DFT results

Mn3IrC (space group Pm-3m) was studied in r2SCAN, where its volume of the unit cell (Z = 1) equals 60.00 Å³ and its volume per atom equals 12.00 Å³.

Within PET-OMAD-S (machine-learned potential), Ba2La2S5 (space group Ima2) is found to have a volume of the unit cell of 1154 Å³, a number of formula units Z of 4 and a volume per atom of 32.05 Å³.

Within r2SCAN, LaY4P5 (space group Immm) is found to have a volume of the unit cell (20 atoms) of 479.2 Å³ and a volume per atom of 23.96 Å³.

Within r2SCAN, AgAu2 (space group Immm) is found to have a volume of the unit cell of 104.6 Å³ and a number of formula units Z of 2.